Formula; Space group; Theory; Result
Mg2ScPd3; P4/mmm; DFT (PBEsol); unit-cell volume (Z = 1) 97.32 Å³
Mg₂SSe; P4̄m2; PW91; "volume of the conventional unit cell 99.44 Å³; number of formula units Z 1; volume per atom 24.86 Å³"
ordered Mg₀.₄Zn₀.₆S₀.₈Te₀.₂; R3m; DFT-LDA; "unit cell volume (hexagonal axes) 653.8 Å³; number of atoms in the cell 30"
Ga₄PNAs₂; Pm; r2SCAN meta-GGA; "conventional cell volume 151.0 Å³; number of formula units Z 1"
Al₂ZnNi₅; Cmmm; r2SCAN meta-GGA; unit cell volume (Z = 2) 180.3 Å³
Ti₂ScCaBa₂O₉; P3̄m1; rMS-RPBEl; conventional cell volume (Z = 1) 199.7 Å³
BaNa₄Sb₂; R3̄m; r2SCAN+D4; "cell volume V (hexagonal axes, Z = 3) 659.3 Å³; volume per atom 31.40 Å³"
NiCo2Mn3(PO4)6; P1; r2SCAN+U; "unit-cell volume (Z = 1) 414.0 Å³; volume per atom 11.50 Å³"
Pt₃Pd₃Zn₂; Pmmm; DFT (PBEsol); "unit cell volume 115.4 Å³; number of atoms in the cell 8"
TiHfSiGe; Pmm2; DFT (PBE); "conventional cell volume 136.0 Å³; number of formula units Z 2"
Sn₂Zn₂SbAs₃; C2; r2SCAN+rVV10; "unit cell volume 422.4 Å³; number of formula units Z 2"
zircon-type HfSiO₄; -; r2SCAN+rVV10; unit cell volume (Z = 4) 256.3 Å³